Simulation summary

Al1 Pd1 Pt2 Ti3 Zn2 (Amm2, No. 38) by r2SCAN => shear modulus 78.4 GPa, tensile modulus 203 GPa, Poisson coefficient 0.30, density 9.77 g/cm³, bulk modulus of elasticity 165 GPa, universal anisotropic index 0.08
cavoite (CaV3O7) by r2SCAN+U (remark: the magnetic order is undecided) => maximum local magnetic moment 0.71 μ_B, spontaneous magnetization 0.00 T, energy gain of the FM state over the most stable alternative spin configuration -1 meV per magnetic atom
Sc2 Se4 Sr1 (P2/m, No. 10) by r2SCAN+rVV10 => CBM effective mass 0.53 mₑ
silver antimony diselenide (R-3m, No. 166) by r2SCAN+rVV10 => cell volume per atom 23.4 A^3/atom
Cu2 O7 Se2 (Pba2, No. 32) by r2SCAN+rVV10 => cell volume per atom 12.2 A^3/atom
MgPd3Zn3 (R-3m) by r2SCAN => bare Drude plasma energy 5.44 eV, lowest principal unscreened plasma frequency 5.31 eV, plasmonic quality factor −ε1/ε2 at 633 nm 1.4, solar absorptance of an opaque sample 28 %, T_vis of a 10 nm film 43 %, energy width ΔE of the hyperbolic window 0.00 eV
As2 Ba1 La1 Se6 (P21/c, No. 14) by r2SCAN+rVV10 => occupied As 4s band centre relative to the VBM -10.52 eV, number of electrons in occupied 4p states per As atom 2.8, number of electrons in occupied 4p states per Se atom 4.6, occupied Se 4p band centre relative to the VBM -2.56 eV
BiMnO3 (Pnma) by r2SCAN+U => opposite-spin valence band edge below the VBM 0.73 eV, spin splitting between the conduction band edges 1.96 eV